Simulation summary

crystal	space group	theory	remark	result
WMoS₄	P-6m2, hexagonal	GFN1-xTB (tight binding)	doubtful: it relaxed to a cell whose proportions differ from the given one's by over 8%	unit cell volume (6 atoms) 103.8 Å³; volume per atom 17.30 Å³
MgCN₂	R-3m, rhombohedral	r2SCAN+rVV10	-	unit cell volume (hexagonal axes) 128.3 Å³; number of atoms in the cell 12
Mn₃Sn	P6₃/mmc, hexagonal	MACE-MPA-0 (machine-learned potential)	-	unit cell volume 111.2 Å³; number of atoms in the cell 8; volume per atom 13.91 Å³
Si₂GeC	P-4m2, tetragonal	PET-OMat-S (machine-learned potential)	-	unit cell volume (4 atoms) 61.38 Å³
chalcopyrite ZnSiP2	I-42d	PBEsol	-	unit cell volume (16 atoms) 298.9 Å³; volume per atom 18.68 Å³
Cs2RbAgF4	Immm	PBEsol	-	unit cell volume 360.1 Å³; number of formula units Z 2
TiBe	Pm-3m, cubic	r2SCAN	-	unit cell volume (2 atoms) 25.10 Å³
YIn₅	Cmmm, orthorhombic	r2SCAN	-	unit cell volume 301.7 Å³; number of formula units Z 2
Sr4Ga(CN2)N3	P21/c	r2SCAN	-	unit cell volume (44 atoms) 738.8 Å³
scheelite ErCrO₄	-	r2SCAN	-	unit cell volume (24 atoms) 278.3 Å³
SrAlSbTe₄	P2₁/c, monoclinic	r2SCAN	-	unit cell volume (28 atoms) 984.2 Å³
BeCN₂	I-42d, tetragonal	r2SCAN	-	unit cell volume 301.9 Å³; number of atoms in the cell 32; volume per atom 9.433 Å³
GaAlAsSb	Pmm2, orthorhombic	PBE	-	unit cell volume (4 atoms) 107.3 Å³
MnSnF6	Fm-3m	PET-OMat-S (machine-learned potential)	not the ground state	unit cell volume 562.4 Å³; number of formula units Z 4
PtAu	Pm-3m, cubic	EAM (force field)	-	unit cell volume 32.60 Å³; number of atoms in the cell 2; volume per atom 16.30 Å³
Ag₂GaBSe₄	I-4, tetragonal	HSEsol	-	unit cell volume (16 atoms) 340.5 Å³; volume per atom 21.28 Å³
HgZn₃Se₂Te₂	Cm, monoclinic	r2SCAN	-	unit cell volume 436.0 Å³; number of formula units Z 2
HfVI₆	P-31m, trigonal	r2SCAN+D3(BJ)	not the ground state	unit cell volume 303.2 Å³; number of formula units Z 1; volume per atom 37.90 Å³
ZnGaAlS₄	I-4, tetragonal	r2SCAN	-	unit cell volume (14 atoms) 292.0 Å³
NiAs-type MgSe	-	PBEsol	-	unit cell volume 81.16 Å³; number of formula units Z 2
Ba2AgIn2O6	C2/m	SevenNet-l3i5 (machine-learned potential)	-	unit cell volume (22 atoms) 464.6 Å³
Rb₂ZnCr₂Se₄	P4₂/nnm, tetragonal	r2SCAN+rVV10	-	unit cell volume (18 atoms) 481.7 Å³
Na₃WO₃F₃	R3, rhombohedral	r2SCAN	-	unit cell volume (hexagonal axes, 30 atoms) 395.2 Å³
Ba₁₃GeO₁₄	P2₁/m, monoclinic	r2SCAN	-	unit cell volume 1187 Å³; number of atoms in the cell 56
Ca3ZnCoO6	C2/c	r2SCAN+U	-	unit cell volume (Z = 4) 499.0 Å³
Hf₂ZrGe₂C₂	P-3m1, trigonal	r2SCAN	-	unit cell volume (7 atoms) 106.6 Å³
InGa2Al3N6	P3m1	PBEsol	-	unit cell volume (Z = 1) 138.7 Å³
In₄Pb	P-3m1, trigonal	WC	-	unit cell volume 135.8 Å³; number of formula units Z 1
Mg2Pd3As	C2/m	PBEsol	-	unit cell volume (12 atoms) 184.1 Å³
Gd₄SiI₅	C2/m, monoclinic	r2SCAN	-	unit cell volume 698.6 Å³; number of atoms in the cell 20
GaAl₃O₆	R3, rhombohedral	LDA	-	unit cell volume (hexagonal axes) 258.4 Å³; number of atoms in the cell 30; volume per atom 8.614 Å³
LaPt₁₂B₆	R-3m, rhombohedral	PBEsol	-	unit cell volume (hexagonal axes) 783.3 Å³; number of atoms in the cell 57; volume per atom 13.74 Å³